disodium tetratellurite (Na$_{2}$Te$_{4}$O$_{9}$) (P-1) by r²SCAN+rVV10 => net magnetic moment μ 0.00 Bohr magnetons per atom